Q: What does AM05 give for cadmium indium sulfide (Fd-3m)?
A: The unit cell volume is 1288 Å³ and the number of formula units Z is 8.

Task: estimate the GGA-PBEsol result for gold cadmium indium sulfide (AuCd2InS4) (I-42m).
Answer: unit cell volume (16 atoms) 386.9 Å³